Computed values

At the r2SCAN+rVV10 level, Mo1 Nb3 Te8 [Pm] shows a distance between the nearest molybdenum and tellurium atoms of 2.73 Å and a distance between the nearest niobium and tellurium atoms of 2.78 Å.
According to DFT-r2SCAN, Cr1 Hf1 Mn1 [Pm] has a d_NN(Cr–Cr) of 2.47 Å, a distance between the nearest chromium and manganese atoms of 2.47 Å, a d_NN(Mn–Mn) of 2.47 Å and a distance between the nearest hafnium and manganese atoms of 2.91 Å.
According to r2SCAN+rVV10, C₆H₅ClIN [P2₁2₁2₁] has a distance between the nearest hydrogen and nitrogen atoms of 1.01 Å, a distance between the nearest carbon and hydrogen atoms of 1.08 Å, a d_NN(C–C) of 1.38 Å, a distance between the nearest carbon and nitrogen atoms of 1.39 Å, a distance between the nearest carbon and chlorine atoms of 1.74 Å and a distance between the nearest carbon and iodine atoms of 2.10 Å.
At the DFT-r2SCAN level, F12 Hf3 O1 Rb2 [R3̄m] shows a distance between the nearest hafnium and fluorine atoms of 1.98 Å, a distance between the nearest hafnium and oxygen atoms of 2.06 Å and a distance between the nearest rubidium and fluorine atoms of 2.70 Å.
According to DFT-r2SCAN, Fe1 Si1 Zr1 [P4/nmm] has a distance between the nearest iron and silicon atoms of 2.46 Å and a distance between the nearest zirconium and silicon atoms of 2.73 Å.
According to DFT-r2SCAN, Ca1 Sc5 Zn6 [Immm] has a distance between the nearest scandium and zinc atoms of 2.81 Å and a distance between the nearest calcium and zinc atoms of 3.05 Å.
According to DFT-r2SCAN, Cu3 S2 Tl1 [C2/m] has a distance between the nearest copper and sulfur atoms of 2.22 Å and a distance between the nearest thallium and sulfur atoms of 3.24 Å.
At the DFT-r2SCAN level, As4 Cs1 F13 [I4̄] shows a distance between the nearest arsenic and fluorine atoms of 1.74 Å and a distance between the nearest cesium and fluorine atoms of 3.01 Å.
At the r2SCAN+rVV10 level, Cl6 Pd1 Tl2 [Fm3̄m] shows a distance between the nearest palladium and chlorine atoms of 2.32 Å and a distance between the nearest thallium and chlorine atoms of 3.42 Å.
At the DFT-r2SCAN level, BaNiGe2 [R-3m] shows a distance between the nearest nickel and germanium atoms of 2.46 Å and a distance between the nearest barium and germanium atoms of 3.31 Å.
According to DFT-r2SCAN, AlMo4Se8 [F-43m] has a distance between the nearest aluminum and selenium atoms of 2.40 Å and a distance between the nearest molybdenum and selenium atoms of 2.46 Å.
According to r2SCAN+rVV10, In2PoS2 [I41md] has a distance between the nearest indium and sulfur atoms of 2.48 Å and a distance between the nearest indium and polonium atoms of 2.82 Å.
At the DFT-r2SCAN level, Ba2 In1 Zn7 [P4̄m2] shows a d_NN(Zn–Zn) of 2.60 Å, a distance between the nearest zinc and indium atoms of 2.73 Å and a distance between the nearest barium and zinc atoms of 3.47 Å.
At the r2SCAN+rVV10 level, Cu1 Sc1 Te2 [P3m1] shows a distance between the nearest copper and tellurium atoms of 2.55 Å and a distance between the nearest scandium and tellurium atoms of 2.89 Å.
According to DFT-r2SCAN, Ca2ScIr7P3 [Cm] has a distance between the nearest iridium and phosphorus atoms of 2.23 Å, a distance between the nearest calcium and phosphorus atoms of 2.75 Å, a distance between the nearest scandium and iridium atoms of 2.77 Å and a d_NN(Ir–Ir) of 2.78 Å.
At the DFT-r2SCAN level, La3 N3 O4 Ti2 [Immm] shows a distance between the nearest titanium and nitrogen atoms of 1.93 Å, a distance between the nearest titanium and oxygen atoms of 1.95 Å, a distance between the nearest lanthanum and oxygen atoms of 2.36 Å and a distance between the nearest lanthanum and nitrogen atoms of 2.57 Å.
At the DFT-r2SCAN level, TaNb14Sn [P4/mmm] shows a d_NN(Nb–Nb) of 2.81 Å, a distance between the nearest tantalum and niobium atoms of 2.86 Å and a distance between the nearest niobium and tin atoms of 2.94 Å.
According to r2SCAN+rVV10, C₁₂H₁₁CdN₅O₆ [P1̄] has a distance between the nearest carbon and hydrogen atoms of 1.08 Å, a distance between the nearest carbon and nitrogen atoms of 1.15 Å, a distance between the nearest oxygen and nitrogen atoms of 1.23 Å, a d_NN(C–C) of 1.38 Å and a distance between the nearest cadmium and nitrogen atoms of 2.31 Å.
According to DFT-r2SCAN, Pd2 Pt1 Sc5 [I4/mcm] has a d_NN(Pd–Pd) of 2.62 Å, a distance between the nearest scandium and palladium atoms of 2.64 Å and a distance between the nearest scandium and platinum atoms of 2.87 Å.
At the r2SCAN+rVV10 level, C₄H₁₂I₃O₂S₂Tl [C2/c] shows a distance between the nearest hydrogen and carbon atoms of 1.09 Å, a distance between the nearest oxygen and sulfur atoms of 1.53 Å, a distance between the nearest thallium and oxygen atoms of 2.43 Å and a distance between the nearest thallium and iodine atoms of 2.75 Å.
At the r2SCAN+rVV10 level, Au1 S1 Se2 Sn4 [P2/m] shows a distance between the nearest gold and tin atoms of 2.80 Å, a distance between the nearest tin and sulfur atoms of 2.84 Å and a distance between the nearest tin and selenium atoms of 2.95 Å.
According to DFT-r2SCAN, La2YCoSn [P4/mmm] has a distance between the nearest lanthanum and cobalt atoms of 2.54 Å, a distance between the nearest yttrium and cobalt atoms of 2.74 Å and a distance between the nearest yttrium and tin atoms of 3.59 Å.
According to r2SCAN+U+rVV10, I2 Ni1 Te1 [P2₁/m] has a distance between the nearest nickel and tellurium atoms of 2.69 Å, a distance between the nearest nickel and iodine atoms of 2.70 Å and a distance between the nearest tellurium and iodine atoms of 2.72 Å.
At the DFT-r2SCAN level, CaPb2IrO6 [P21/c] shows a distance between the nearest iridium and oxygen atoms of 1.91 Å, a distance between the nearest calcium and oxygen atoms of 2.30 Å and a distance between the nearest lead and oxygen atoms of 2.47 Å.
According to DFT-r2SCAN, Al3 C3 Nb2 Zr4 [C2/c] has a distance between the nearest niobium and carbon atoms of 2.18 Å, a distance between the nearest zirconium and carbon atoms of 2.30 Å and a d_NN(Al–Al) of 2.85 Å.
At the DFT-r2SCAN level, Sc1 Sn2 Zr3 [P4̄m2] shows a distance between the nearest scandium and zirconium atoms of 2.95 Å and a distance between the nearest zirconium and tin atoms of 2.96 Å.
According to r2SCAN+rVV10, C₆H₆Li₂O₆ [C2/m] has a distance between the nearest hydrogen and oxygen atoms of 0.98 Å, a distance between the nearest hydrogen and carbon atoms of 1.09 Å, a distance between the nearest carbon and oxygen atoms of 1.25 Å and a distance between the nearest lithium and oxygen atoms of 1.91 Å.
According to DFT-r2SCAN, N3 Pr2 Sm1 [P3̄m1] has a distance between the nearest samarium and nitrogen atoms of 2.55 Å and a distance between the nearest praseodymium and nitrogen atoms of 2.60 Å.
According to r2SCAN+rVV10, RbCdGeP2 [P-1] has a distance between the nearest germanium and phosphorus atoms of 2.34 Å, a distance between the nearest cadmium and phosphorus atoms of 2.54 Å and a distance between the nearest rubidium and phosphorus atoms of 3.33 Å.
According to r2SCAN+rVV10, Ca1 Cu1 Te3 V1 [P2₁/m] has a distance between the nearest copper and tellurium atoms of 2.59 Å, a distance between the nearest vanadium and tellurium atoms of 2.75 Å and a distance between the nearest calcium and tellurium atoms of 3.15 Å.
According to DFT-r2SCAN, Pr2RhNpO8 [P-1] has a distance between the nearest neptunium and oxygen atoms of 1.95 Å, a distance between the nearest rhodium and oxygen atoms of 1.97 Å and a distance between the nearest praseodymium and oxygen atoms of 2.37 Å.
At the r2SCAN+rVV10 level, Ba2OI2 [Ibam] shows a distance between the nearest barium and oxygen atoms of 2.51 Å and a distance between the nearest barium and iodine atoms of 3.59 Å.